With r2SCAN, we obtain for hexagonal Y2AgCuO4 (space group P-6m2) an elastic shear modulus of 32.8 GPa, a modulus of elasticity in tension of 90.3 GPa, a transverse contraction ratio of 0.38, a volumetric mass density of 5.39 g/cm^3, a bulk modulus under hydrostatic loading of 118 GPa and an elastic anisotropy index Aᵁ of 4.9.

With OFR2, we obtain for tetragonal Hf2PdH2 (space group I4/mmm) a density of electronic states g(E) within roughly 0.2 eV on either side of the Fermi level of 0.655 states/eV per atom.

With PBEsol, we obtain for hexagonal BaCdGa (space group P6_3/mmc) a lowest zone-center optical phonon frequency (negative if imaginary) of 32.15 cm⁻¹.

Calculations on monoclinic KMnPO3F3 (space group P2_1/c) (T/K = 300) with r²SCAN+U yield a cubic anharmonicity of the forces at classical thermal amplitudes as a percentage of the harmonic term of 15, a 4ph percentage of the scattering rate of heat-carrying modes of 22 and a wave-like tunneling share of κL in percent of 25.

With rev-vdW-DF2, we obtain for Ge4SeS3 (space group Cm) an average volume per atom of 24.1 Å3/atom.

With vdW-DF-C09, we obtain for InGaB2As4 (space group Cm) a calculated band gap Eg of 0.28 eV.

With r²SCAN+rVV10, we obtain for orthorhombic boron nitride(010) surface (space group Fmm2) (BN-terminated, with BN beneath) a surface energy γ of 0.20 J m-2.

Calculations on C14H15NO (space group P-1) with r²SCAN+rVV10 yield a number of electrons in occupied 2p states per C atom of 2.8, a carbon 2p band centre (filled states only, valence band top at zero) of -4.86 eV, a number of electrons in occupied 1s states per H atom of 0.6, a hydrogen 1s band centre (filled states only, valence band top at zero) of -5.77 eV, a number of electrons in occupied 2p states per O atom of 4.7 and an oxygen 2p band centre (filled states only, valence band top at zero) of -4.91 eV.

Calculations on tetragonal Ca2MgAg2 (space group P4/mbm) with r2SCAN yield a reflectivity at 450 nm of 68 %, a reflectivity at 550 nm of 79 %, a reflectivity at 633 nm of 80 % and a reflectivity at 650 nm of 82 %.

With r²SCAN+rVV10, we obtain for rhombohedral Ba2MgGa (space group R3m) an average Ba Bader charge of 0.83 e, an average Mg Bader charge of 0.91 e and an average Ga Bader charge of -2.57 e.

With r²SCAN shifted to the HSE06 gap, we obtain for monoclinic K4U3TiN8 (space group C2) a calculated absorption onset energy minus bandgap of 0.04 eV, a direct absorption edge (α = 10 μm⁻¹) of 2.59 eV, a linear absorption coefficient (direct transitions, 589 nm) of 0.00 per μm and an ideal solar conversion efficiency of a 0.5 micron thick PV cell without phonon-assisted absorption of 9.3 %.

With r2SCAN, we obtain for famatinite-type Cu3AsSe4 (+1.5% shear deformation between [110] and [001]) a density of electronic states g(E) within roughly 0.2 eV on either side of the Fermi level of 0.262 states/eV per atom, a strain energy Es of 0.538 meV/atom and a shear stress τ of 0.535 GPa.